Fm-3m Rb2O (111) on a Pnma Sb2Se3 (101) substrate, coincidence cell 3; r2SCAN+rVV10 with HSE06 band edges; VBO (Rb2O relative to Sb2Se3): 0.580 eV; CBO (Rb2O relative to Sb2Se3): 1.99 eV
rhombohedral ordered Si0.5Ge0.5 [R-3m], biaxial ε∥ = +1%, (11-20) plane; GFN1-xTB (tight binding); minimum optical phonon frequency ω_min at the Γ point (imaginary modes negative): 49.37 cm-1
F-43m CdTe (111)B on a R-3c Al2O3 (0001) substrate, coincidence cell 2; r2SCAN+rVV10 with HSE06 band edges; VBO (CdTe relative to Al2O3): 1.25 eV; CBO (CdTe relative to Al2O3): -5.66 eV
Y2Co2GeSiC [Cm]; HSE06; calculated energy band gap: 0.0 eV
orthorhombic B4 Gd2 Ir3 Ru2 [Fmmm]; r2SCAN; 5d-projected local density of states at the Fermi level per eV per gadolinium atom: 0.34; 4f-projected local density of states at the Fermi level per eV per gadolinium atom: 0.024; 4d-projected local density of states at the Fermi level per eV per ruthenium atom: 1.13; 5d-projected local density of states at the Fermi level per eV per iridium atom: 0.30; 2p-projected local density of states at the Fermi level per eV per boron atom: 0.22
orthorhombic Mn1 O3 Sr2 [Immm], +0.5% [010] uniaxial strain; r2SCAN; minimum optical phonon frequency ω_min at the Γ point (imaginary modes negative): 124.6 cm-1
cubic C1 O3 Sc4 [Pm-3m]; r2SCAN; absorptive part ε2 of the interband dielectric function averaged from 800 to 2500 nm: 11
tetragonal Mg1 Pd1 [P4/mmm]; r2SCAN; CIE 1976 lightness: 84; CIELAB a*: 1; CIELAB b*: 10; colour coordinate C* (CIELAB): 10
trigonal Cd1 Cl6 Cs1 In1 [P312]; HSE06; calculated energy band gap: 5.1 eV
hexagonal magnesium cyanamide (MgCN2) [P63/mmc], Al at the Mg position (Al_Mg), under the most favorable growth conditions for the defect; r2SCAN with HSE06 band edges (remark: further charges may be stable); defect formation energy ΔHD,q (q = +1, EF = EV): -0.35 eV; defect formation energy ΔHD,q (q = 0, EF = EV): 3.09 eV; defect formation energy ΔHD,q (q = -1, EF = EV): 7.02 eV
monoclinic Ac2 Nd1 Te6 Tl3 [C2/m]; r2SCAN+rVV10 (remark: 4f levels left out); hull distance: 20 meV per atom; density: 7.12 g/cm^3; ΔHf (incl. SOC): -1.255 eV atom⁻¹
orthorhombic ordered NiGe0.5Si0.5 [Pmc21]; r2SCAN; mean force-constant self-term for Ni: 156 N/m; mean force-constant self-term for Ge: 177 N/m; mean force-constant self-term for Si: 148 N/m
monoclinic At1 Cs2 O6 Rb3 [C2/m]; r2SCAN; conduction-band density-of-states effective mass: 0.74 m_0; conduction band effective density of states Nc at 300 K: 1.6e+19 cm^-3; CB1–CB2 separation: 2.92 eV; mh: 8.7 m_0; valence band DOS mass: 17 m_0; VB effective density of states at 300 K: 1.7e+21 cm^-3
tetragonal Ga1 Nb4 Si1 [P4/mcc]; r2SCAN; second-order elastic constant C11: 305 GPa; second-order elastic constant C12: 128 GPa; second-order elastic constant C13: 133 GPa; second-order elastic constant C33: 294 GPa; second-order elastic constant C44: 132 GPa; second-order elastic constant C66: 121 GPa
crystalline TiAlN2/a-ZrO2 interface, with 2 interfacial O atoms per nm²; r2SCAN with HSE06 band edges (remark: a learned potential made the glass; doubtful); p-type SBH: 4.082 eV
hexagonal Au1 Mg3 [P63/mmc]; r2SCAN; G: 33.0 GPa; tensile modulus: 84.7 GPa; Poisson's coefficient ν: 0.28; density: 5.60 g/cm^3; B: 64.5 GPa; universal anisotropy index (5G_V/GR + KV/KR − 6): 0.46
crystalline Ru3Pb on amorphous Al2O3 with 2 O/nm² between them; r2SCAN with HSE06 band edges (remark: a learned potential made the glass; doubtful); p-type SBH: 3.709 eV
hexagonal Al1 La1 Ni1 [P-62m]; r2SCAN; G: 32 GPa; tensile modulus: 84 GPa
tetragonal Au4 Hf1 [I4/m], under uniaxial strain of +1% in the [001] direction, other dimensions fixed; r2SCAN+SOC; electronic density of states near the Fermi level (within about 0.2 eV): 0.267 states/eV per atom; strain-induced change in total energy: 1.070 meV per atom; stress along the uniaxial loading direction (positive for tension): 1.916 GPa
monoclinic Au6 Pd2 Sc1 [C2/m]; r2SCAN; 3d-projected local density of states at the Fermi level per eV per scandium atom: 0.48; 4d-projected local density of states at the Fermi level per eV per palladium atom: 0.18; 5d-projected local density of states at the Fermi level per eV per gold atom: 0.074
Ag4CuF6 [P4/mnc]; r2SCAN shifted to the HSE06 gap; refractive index in the long-wavelength limit: 1.79; clamped-ion dielectric permittivity ε(∞): 3.20; refractive index at 589 nm: 1.83; long-wavelength Δn: 0.006; birefringence at 589 nm: 0.013; direct optical absorption onset E_onset at 1 μm⁻¹: 3.11 eV
orthorhombic Fe3 Ga1 Pt4 [Pmmm]; r2SCAN; 3d-projected local density of states at the Fermi level per eV per iron atom: 0.75; 5d-projected local density of states at the Fermi level per eV per platinum atom: 0.18; 4s-projected local density of states at the Fermi level per eV per gallium atom: 0.071; 4p-projected local density of states at the Fermi level per eV per gallium atom: 0.20
tetragonal F1 Mn1 Sb1 Sr1 [P4/nmm]; r2SCAN; largest sphere-integrated spin magnetic moment: 4.12 Bohr magnetons
MoO(PO4) [Pnma]; r2SCAN+U; compression modulus: 63 GPa